Computed values

With PET-OMAD-S (machine-learned potential), we obtain for ordered AlP₀.₅Sb₀.₅ in R3m a ΔH_f of -0.27 eV per atom. With PET-OMAD-S (machine-learned potential), we obtain for W₇Ta in Pm3̄ a ΔH_f of 0.11 eV per atom. With r²SCAN+rVV10, we obtain for SrLa₂I₆ in Fmmm a ΔH_f of -1.68 eV per atom. With r²SCAN+rVV10, we obtain for MnVOF₃ in Pc a ΔH_f of -2.92 eV per atom. With r2SCAN meta-GGA, we obtain for KAg₂BaO₄ in P4/mmm a ΔH_f of -1.13 eV per atom. Calculations on Sc2(SO3)3 in P63/m with r2SCAN meta-GGA yield a ΔH_f of -2.17 eV per atom. Calculations on divanadium nitride in Pmmn with r²SCAN+D3 yield a ΔH_f of -0.95 eV per atom. As measured, V2N (P-31m) has a formation enthalpy of -264.5 kJ/mol, or -0.9138 eV/atom (298 K). With PET-OMAD-S (machine-learned potential), we obtain for Heusler LuPd₂Sn a ΔH_f of -0.89 eV per atom. With PET-OMat-S (machine-learned potential), we obtain for ordered YSc₀.₅In₀.₅N₂ in R3̄m a ΔH_f of -1.30 eV per atom. Calculations on Cs2BiReO6 in C2/c with r2SCAN meta-GGA yield a ΔH_f of -1.77 eV per atom. Calculations on TaRuGe in Ima2 with DFT (PBE) yield a ΔH_f of -0.37 eV per atom. Calculations on niobium diantimonide in C2/m with WC yield a ΔH_f of -0.27 eV per atom.